When PtSnSi (space group R-3m) is calculated with r²SCAN+rVV10, harmonic, at constant volume, the constant-volume heat capacity at 298 K (r2SCAN, harmonic approximation) is 69.3 J/(mol K).
We ran r2SCAN meta-GGA on FeRh4Pt5 (space group Pmmm) and found that its distance to the convex hull is 47 meV/atom, its atomization energy per atom is 5.57 eV atom⁻¹, its DOS(EF) is 1.39 per eV per atom, its bare Sommerfeld coefficient is 32.7 mJ/(mol K²), its mass per unit volume is 16.56 g cm⁻³ and its SOC-corrected formation energy is -0.093 eV atom⁻¹.
We ran r2SCAN meta-GGA on Cu2RhCa6 (space group P21/c) and found that its distance to the convex hull is 81 meV/atom, its atomization energy per atom is 2.97 eV atom⁻¹, its DOS(EF) is 0.57 per eV per atom, its bare Sommerfeld coefficient is 12.15 mJ/(mol K²) and its mass per unit volume is 2.93 g cm⁻³.
When Eu2CaAsBr3 (space group P4/mmm) is calculated with r²SCAN+rVV10, the distance to the convex hull is 17 meV/atom, the atomization energy per atom is 4.10 eV atom⁻¹, the DOS(EF) is 0.05 per eV per atom, the bare Sommerfeld coefficient is 0.84 mJ/(mol K²) and the mass per unit volume is 4.99 g cm⁻³.
Experiment gives Ga3Ti (I4/mmm) a Sommerfeld coefficient of 3.6 mJ/(mol K²) (tetragonal). When D022-Ga3Ti is calculated with r2SCAN meta-GGA, the distance to the convex hull is 0.0 meV/atom, the atomization energy per atom is 3.70 eV atom⁻¹, the DOS(EF) is 0.33 per eV per atom, the bare Sommerfeld coefficient is 3.08 mJ/(mol K²) and the mass per unit volume is 6.91 g cm⁻³.
We ran PBEsol+DMFT on NiPtSi (space group P4/nmm) and found that its electronic specific-heat coefficient γ is 0.777 mJ/(mol K²).
We ran r²SCAN, harmonic, at constant volume on brannerite-type V2ZnO6 and found that its constant-volume heat capacity at 298 K (r2SCAN, harmonic approximation) is 163.8 J/(mol K).
We ran r2SCAN meta-GGA on Ir5Mg2B2P (space group P4/mbm) and found that its distance to the convex hull is 8 meV/atom, its atomization energy per atom is 6.01 eV atom⁻¹, its DOS(EF) is 0.27 per eV per atom, its bare Sommerfeld coefficient is 6.4 mJ/(mol K²), its mass per unit volume is 13.99 g cm⁻³ and its SOC-corrected formation energy is -0.502 eV atom⁻¹.
When VTiHfSe6 (space group Cm) (under uniaxial strain of +1.5% in the [010] direction) is calculated with PBEsol+DMFT, the electronic specific-heat coefficient γ is 35.919 mJ/(mol K²).
We ran PBEsol+DMFT on HfTiSe2Te2 (space group P3m1) (on the lattice of HfZrSe2Te2) (remark: doubtful: differences from other cells or methods may come from unequal k-meshes, smearings or other settings) and found that its electronic specific-heat coefficient γ is 1.728 mJ/(mol K²).
We ran r2SCAN meta-GGA on Ga3Pt4NiLa2 (space group P-4m2) and found that its distance to the convex hull is 36 meV/atom, its atomization energy per atom is 5.33 eV atom⁻¹, its DOS(EF) is 0.51 per eV per atom, its bare Sommerfeld coefficient is 12.1 mJ/(mol K²), its mass per unit volume is 11.64 g cm⁻³ and its SOC-corrected formation energy is -0.942 eV atom⁻¹.
When GaIn2Sc8 (space group Immm) is calculated with r2SCAN meta-GGA, the distance to the convex hull is 104 meV/atom, the atomization energy per atom is 3.95 eV atom⁻¹, the DOS(EF) is 0.76 per eV per atom, the bare Sommerfeld coefficient is 19.7 mJ/(mol K²) and the mass per unit volume is 4.31 g cm⁻³.
We ran r²SCAN+U+rVV10 on C10H16CoO10 (space group P-1) and found that its vibrational entropy at 50 K is 33 J/(mol K), its vibrational entropy at 100 K is 107 J/(mol K), its vibrational entropy at 200 K is 255 J/(mol K), its vibrational entropy at 298 K is 388 J/(mol K), its vibrational entropy at 600 K is 733 J/(mol K) and its vibrational entropy at 1000 K is 1069 J/(mol K).
When Co8RhPt (space group P4/m) ((001) biaxial strain, ε = +2%) is calculated with PBEsol+DMFT, the electronic specific-heat coefficient γ is 167.3 mJ/(mol K²).
We ran r²SCAN+rVV10 on a-Hf20.6Zr10.8Y2.4O66.3 (remark: a learned potential made the glass) and found that its vibrational entropy (300 K) is 2.38 k_B per atom and its phonon zero-point energy is 67.2 meV/atom.
We ran r2SCAN meta-GGA on ZnHf4P (space group I422) and found that its distance to the convex hull is 0.0 meV/atom, its atomization energy per atom is 5.72 eV atom⁻¹, its DOS(EF) is 0.78 per eV per atom, its bare Sommerfeld coefficient is 11.04 mJ/(mol K²), its mass per unit volume is 12.15 g cm⁻³ and its SOC-corrected formation energy is -0.669 eV atom⁻¹.
We ran r2SCAN meta-GGA on Ni7Mg2 (space group C2/m) and found that its distance to the convex hull is 53 meV/atom, its atomization energy per atom is 4.06 eV atom⁻¹, its DOS(EF) is 0.78 per eV per atom, its bare Sommerfeld coefficient is 16.65 mJ/(mol K²) and its mass per unit volume is 6.97 g cm⁻³.
We ran PET-OMAD-S (machine-learned potential) on BiSO (space group I4/mmm) and found that its lowest ω_opt(Γ) (< 0 if imaginary) is 59.55 cm⁻¹, its average linear CTE at room temperature is 13.90 ppm/°C, its linear thermal expansion coefficient perpendicular to the c axis at room temperature is 15.29 ppm/°C, its linear thermal expansivity along c at room temperature is 11.14 ppm/°C, its heat-capacity-weighted average of the mode Grüneisen parameters at room temperature is 1.499 and its Cp at room temperature is 67.95 J/(mol K).
Experiment gives TaLaO4 (layered perovskite) a linear thermal expansion coefficient of 5.33 10⁻⁶/K (dilatometry). We ran r2SCAN meta-GGA on TaLaO4 (space group P2/c) and found that its lowest ω_opt(Γ) (< 0 if imaginary) is 104.1 cm⁻¹, its average linear CTE at room temperature is 7.115 ppm/°C, its heat-capacity-weighted average of the mode Grüneisen parameters at room temperature is 1.299, its Cp at room temperature is 117.54 J/(mol K) and its S(298.15 K) is 125.58 J/(mol K).
When a-Ga3InTe6 is calculated with r²SCAN+rVV10 (remark: a learned potential made the glass), the vibrational entropy (300 K) is 5.41 k_B per atom and the phonon zero-point energy is 21.3 meV/atom.
When Ba2Pd6ZnP (space group R-3m) is calculated with r2SCAN meta-GGA, the distance to the convex hull is 57 meV/atom, the atomization energy per atom is 4.03 eV atom⁻¹, the DOS(EF) is 0.74 per eV per atom, the bare Sommerfeld coefficient is 17.5 mJ/(mol K²) and the mass per unit volume is 7.93 g cm⁻³.
We ran r2SCAN meta-GGA on Ga3CoLa3 (space group C2/m) and found that its distance to the convex hull is 71 meV/atom, its atomization energy per atom is 4.10 eV atom⁻¹, its DOS(EF) is 0.58 per eV per atom, its bare Sommerfeld coefficient is 9.52 mJ/(mol K²) and its mass per unit volume is 6.65 g cm⁻³.
We ran PBEsol+DMFT on MoCo3 (space group P63/mmc) (on the lattice of MoRh3) and found that its electronic specific-heat coefficient γ is 30.004 mJ/(mol K²).
When Ruddlesden–Popper Sr3V2O7 (space group I4/mmm) (at 4.5 GPa) is calculated with PBEsol+DMFT, the electronic specific-heat coefficient γ is 16.57 mJ/(mol K²).
We ran r²SCAN+rVV10 on Zn2SrSb2 (space group P-3m1) and found that its distance to the convex hull is 0.0 meV/atom, its atomization energy per atom is 2.77 eV atom⁻¹, its DOS(EF) is 0.01 per eV per atom, its bare Sommerfeld coefficient is 0.10 mJ/(mol K²), its mass per unit volume is 5.73 g cm⁻³ and its SOC-corrected formation energy is -0.593 eV atom⁻¹.
We ran r2SCAN meta-GGA on Y3Pd2Si3 (space group Cmcm) and found that its vibrational entropy at 50 K is 23.2 J/(mol K), its vibrational entropy at 100 K is 84.0 J/(mol K), its vibrational entropy at 200 K is 187.2 J/(mol K), its vibrational entropy at 298 K is 258.4 J/(mol K), its vibrational entropy at 600 K is 392.8 J/(mol K) and its vibrational entropy at 1000 K is 492.8 J/(mol K).
When CoVHf (space group Amm2) is calculated with r2SCAN meta-GGA, the distance to the convex hull is 84 meV/atom, the atomization energy per atom is 5.44 eV atom⁻¹, the DOS(EF) is 0.82 per eV per atom, the bare Sommerfeld coefficient is 5.82 mJ/(mol K²), the mass per unit volume is 10.82 g cm⁻³ and the SOC-corrected formation energy is -0.196 eV atom⁻¹.
We ran PBEsol+DMFT on Ga3Ru2 (space group I4/mmm) and found that its electronic specific-heat coefficient γ is 4.415 mJ/(mol K²).
When MgB2O4 (space group Pbcn) is calculated with r2SCAN meta-GGA, the vibrational entropy at 50 K is 4.9 J/(mol K), the vibrational entropy at 100 K is 19.6 J/(mol K), the vibrational entropy at 200 K is 56.7 J/(mol K), the vibrational entropy at 298 K is 91.0 J/(mol K), the vibrational entropy at 600 K is 175.7 J/(mol K) and the vibrational entropy at 1000 K is 252.7 J/(mol K).
We ran r2SCAN meta-GGA on Ag5(PO4)Se (space group P4/nmm) and found that its heat capacity at constant volume (50 K) is 96 J/(mol K), its heat capacity at constant volume (100 K) is 154 J/(mol K), its heat capacity at constant volume (200 K) is 201 J/(mol K), its heat capacity at constant volume (298 K) is 226 J/(mol K), its heat capacity at constant volume (600 K) is 256 J/(mol K) and its heat capacity at constant volume (1000 K) is 267 J/(mol K).
We ran r²SCAN, quasi-harmonic to first order, at constant pressure, with the electrons' part, if any on ZnAl2 (space group P-3m1) and found that its CP (r²SCAN, T = 300 K) is 72.9 J/(mol K).
We ran r²SCAN+rVV10 on ZnHoCsTe3 (space group Cmcm) and found that its vibrational entropy at 50 K is 58.8 J/(mol K), its vibrational entropy at 100 K is 133.2 J/(mol K), its vibrational entropy at 200 K is 227.4 J/(mol K), its vibrational entropy at 298 K is 285.0 J/(mol K), its vibrational entropy at 600 K is 388.8 J/(mol K) and its vibrational entropy at 1000 K is 464.4 J/(mol K).